1. YFe<sub>4</sub>Ge<sub>2</sub> in P4<sub>2</sub>/mnm, No. 136: r²SCAN shear modulus 32 GPa, modulus of elasticity 89 GPa
2. BaAg2Hg2O4 in P4/nbm: r²SCAN shear modulus 20.3 GPa, modulus of elasticity 54.5 GPa, Poisson ratio 0.34, theoretical density 8.24 g/cm^3, bulk modulus 56.3 GPa, universal elastic anisotropy (A<sub>U</sub>) 0.66
3. BaRhSn in P2<sub>1</sub>3, No. 198: r²SCAN shear modulus 8.5 GPa, modulus of elasticity 24.2 GPa, Poisson ratio 0.42, theoretical density 6.63 g/cm^3, bulk modulus 50.0 GPa, universal elastic anisotropy (A<sub>U</sub>) 0.00
4. Ag<sub>2</sub>PdGaF<sub>6</sub> in P-1, No. 2: r²SCAN shear modulus 20.1 GPa, modulus of elasticity 54.9 GPa, Poisson ratio 0.37, theoretical density 6.36 g/cm^3, bulk modulus 66.1 GPa, universal elastic anisotropy (A<sub>U</sub>) 2.0
5. Rb<sub>2</sub>MnSe<sub>2</sub> in Ibam, No. 72: r2SCAN+rVV10 shear modulus 8.6 GPa, modulus of elasticity 23.1 GPa, Poisson ratio 0.34, theoretical density 3.96 g/cm^3, bulk modulus 24.3 GPa, universal elastic anisotropy (A<sub>U</sub>) 1.9
6. AlHf<sub>4</sub>Se<sub>4</sub>S<sub>4</sub> in F-43m, No. 216: r2SCAN+rVV10 shear modulus 29 GPa, modulus of elasticity 76 GPa
7. Sc6SiSe5 in C2/m: r²SCAN shear modulus 51 GPa, modulus of elasticity 127 GPa
8. Ir<sub>2</sub>VO<sub>6</sub> in P4<sub>2</sub>/mnm, No. 136: r²SCAN shear modulus 111 GPa, modulus of elasticity 294 GPa
9. TaPd<sub>5</sub>Zn<sub>4</sub> in P4/mmm, No. 123: r²SCAN shear modulus 66.2 GPa, modulus of elasticity 176 GPa, Poisson ratio 0.33, theoretical density 11.3 g/cm^3, bulk modulus 172 GPa, universal elastic anisotropy (A<sub>U</sub>) 0.93
10. Zn<sub>2</sub>GeS<sub>4</sub> in I-42m, No. 121: r²SCAN shear modulus 27 GPa, modulus of elasticity 69 GPa
11. HfTa<sub>2</sub>C<sub>3</sub> in Immm, No. 71: r²SCAN shear modulus 225 GPa, modulus of elasticity 542 GPa
12. RbNaO in P4/nmm, No. 129: r²SCAN shear modulus 18 GPa, modulus of elasticity 47 GPa
13. Cd<sub>2</sub>ZnTe<sub>2</sub>Se in Cmc2<sub>1</sub>, No. 36: r2SCAN+rVV10 shear modulus 16.8 GPa, modulus of elasticity 45.4 GPa, Poisson ratio 0.35, theoretical density 5.74 g/cm^3, bulk modulus 49.3 GPa, universal elastic anisotropy (A<sub>U</sub>) 0.28
14. NiRuIn<sub>2</sub> in P4/mmm, No. 123: r²SCAN shear modulus 63.8 GPa, modulus of elasticity 169 GPa, Poisson ratio 0.32, theoretical density 10.2 g/cm^3, bulk modulus 160 GPa, universal elastic anisotropy (A<sub>U</sub>) 1.4
15. Rb<sub>2</sub>W<sub>3</sub>O<sub>9</sub>(TeO<sub>3</sub>) in P31c, No. 159: r²SCAN shear modulus 27.0 GPa, modulus of elasticity 70.0 GPa, Poisson ratio 0.30, theoretical density 6.11 g/cm^3, bulk modulus 47.1 GPa, universal elastic anisotropy (A<sub>U</sub>) 3.2
16. LaRh<sub>2</sub>Al<sub>2</sub> in P4/nmm, No. 129: r²SCAN shear modulus 34.8 GPa, modulus of elasticity 95.2 GPa, Poisson ratio 0.37, theoretical density 7.02 g/cm^3, bulk modulus 119 GPa, universal elastic anisotropy (A<sub>U</sub>) 0.10
17. Ba<sub>3</sub>Fe<sub>2</sub>O<sub>8</sub> in C2/m, No. 12: r2SCAN+U shear modulus 28.4 GPa, modulus of elasticity 75.7 GPa, Poisson ratio 0.33, theoretical density 5.33 g/cm^3, bulk modulus 73.9 GPa, universal elastic anisotropy (A<sub>U</sub>) 0.77
18. rock-salt lutetium monoselenide in Fm-3m, No. 225: r²SCAN shear modulus 32.2 GPa, modulus of elasticity 86.7 GPa, Poisson ratio 0.34, theoretical density 9.57 g/cm^3, bulk modulus 93.1 GPa, universal elastic anisotropy (A<sub>U</sub>) 9.0
19. Nd2Zn15Ge2 in R-3m: r²SCAN shear modulus 48.6 GPa, modulus of elasticity 123 GPa, Poisson ratio 0.27, theoretical density 7.57 g/cm^3, bulk modulus 87.1 GPa, universal elastic anisotropy (A<sub>U</sub>) 0.46
20. KSbO2 in C2/c: r²SCAN shear modulus 18 GPa, modulus of elasticity 46 GPa
21. Cr3Si-type Nb<sub>3</sub>Os: r²SCAN shear modulus 95 GPa, modulus of elasticity 252 GPa
22. MgHfZrZn in P4mm, No. 99: r²SCAN shear modulus 41.6 GPa, modulus of elasticity 107 GPa, Poisson ratio 0.28, theoretical density 7.39 g/cm^3, bulk modulus 81.2 GPa, universal elastic anisotropy (A<sub>U</sub>) 1.5
23. BaMg<sub>9</sub>Al<sub>3</sub> in C2/m, No. 12: r²SCAN shear modulus 30.7 GPa, modulus of elasticity 74.3 GPa, Poisson ratio 0.21, theoretical density 2.42 g/cm^3, bulk modulus 42.6 GPa, universal elastic anisotropy (A<sub>U</sub>) 0.15
24. Sr2Ni4InAs3 in P-4m2: r²SCAN shear modulus 42.7 GPa, modulus of elasticity 112 GPa, Poisson ratio 0.31, theoretical density 6.97 g/cm^3, bulk modulus 96.4 GPa
25. Sr<sub>2</sub>Rh<sub>3</sub>Ir<sub>2</sub>B<sub>4</sub> in Fmmm, No. 69: r²SCAN shear modulus 94 GPa, modulus of elasticity 238 GPa
26. Ca<sub>2</sub>La<sub>3</sub>Ru in Immm, No. 71: r²SCAN shear modulus 11.8 GPa, modulus of elasticity 30.0 GPa, Poisson ratio 0.27, theoretical density 4.34 g/cm^3, bulk modulus 20.8 GPa, universal elastic anisotropy (A<sub>U</sub>) 0.61
27. MnFeRh<sub>4</sub>Ga<sub>2</sub> in P4/mmm, No. 123: r²SCAN shear modulus 105 GPa, modulus of elasticity 269 GPa, Poisson ratio 0.29, theoretical density 10.2 g/cm^3, bulk modulus 210 GPa, universal elastic anisotropy (A<sub>U</sub>) 0.15
28. NASICON-type calcium zirconium phosphate: r²SCAN shear modulus 44.8 GPa, modulus of elasticity 116 GPa, Poisson ratio 0.29, theoretical density 3.16 g/cm^3, bulk modulus 93.0 GPa, universal elastic anisotropy (A<sub>U</sub>) 0.58
29. Ta<sub>3</sub>Nb<sub>5</sub> in P4/mmm, No. 123: r²SCAN shear modulus 41 GPa, modulus of elasticity 115 GPa
30. K<sub>2</sub>PdS<sub>8</sub>O<sub>26</sub> in P-1, No. 2: r²SCAN shear modulus 6.5 GPa, modulus of elasticity 16.9 GPa, Poisson ratio 0.31, theoretical density 2.62 g/cm^3, bulk modulus 13.4 GPa, universal elastic anisotropy (A<sub>U</sub>) 2.9
31. Ag3(NO3)2(N3) in Cmc21: r²SCAN shear modulus 7.8 GPa, modulus of elasticity 21.9 GPa, Poisson ratio 0.40, theoretical density 4.53 g/cm^3, bulk modulus 31.4 GPa, universal elastic anisotropy (A<sub>U</sub>) 3.3
32. CaRhPt in Imma, No. 74: r²SCAN shear modulus 69.9 GPa, modulus of elasticity 181 GPa, Poisson ratio 0.29, theoretical density 10.4 g/cm^3, bulk modulus 145 GPa, universal elastic anisotropy (A<sub>U</sub>) 0.29